Task: estimate the r²SCAN result for LaRh4Ge6 in I-42m.
Answer: bare Drude plasma energy 2.83 eV, lowest principal unscreened plasma frequency 0.97 eV, lowest-energy plasmon 16.90 eV, solar absorptance of an opaque sample 51 %, T_vis of a 10 nm film 19 % and spectral extent of optical hyperbolicity 0.00 eV

Q: What does r²SCAN give for Sr2Au7Ga12 in P-3?
A: The ρλ product along the least favorable axis is 20.2 ×10⁻¹⁶ Ω m².

Task: estimate the r²SCAN + SOC result for C16H11BrCl2O2 in P-1.
Answer: r2SCAN E_g w/ SOC 2.18 eV

Q: What does r²SCAN+rVV10 give for N substituting for Si (site 2 of 2) in ZrTiPt2Si2 in P-4m2 (1 in 8)?
A: The substitution energy E_sub is 4.01 eV.